Simulation summary

LiCoGe2O6 (C2/c)
functional: r2SCAN+U
density: 5.09 g/cm³
energy above competing phases: 92 meV/atom

orthorhombic BaSrPb (#62)
functional: r²SCAN
density: 5.64 g/cm³
energy above competing phases: -21 meV/atom
cohesive energy: 2.97 eV/atom